DFT results

r2SCAN+rVV10 predicts that CaNaO9P3 (space group P-1) has a unit cell volume (Z = 2) of 342.2 Å³ and a volume per atom of 12.22 Å³.

r2SCAN+rVV10 gives Sr(OH)2·H2O (space group Pmc2_1) a cell volume V (16 atoms) of 146.7 Å³.

DFT-LDA gives PbS6SnSr4 (space group C2/m) a unit cell volume of 608.5 Å³ and a number of atoms in the cell of 24.

r2SCAN meta-GGA predicts that Ba3O4Pt (space group I4/mmm) has a volume of the conventional unit cell of 291.2 Å³ and a number of atoms in the cell of 16.

GGA-PBEsol predicts that MoTa4 (space group I4/mmm) has a unit cell volume of 171.2 Å³, a number of atoms in the cell of 10 and a volume per atom of 17.12 Å³.

HSE06 hybrid DFT predicts that ZrSiO4 (space group I41/amd) has a unit cell volume (24 atoms) of 261.3 Å³.

HISS predicts that CoGaGe (space group F-43m) has a cell volume V of 169.7 Å³ and a number of atoms in the cell of 12.

r2SCAN+rVV10 predicts that K3BiAs6Se12 (space group P-3) has a cell volume V of 627.7 Å³, a number of formula units Z of 1 and a volume per atom of 28.53 Å³.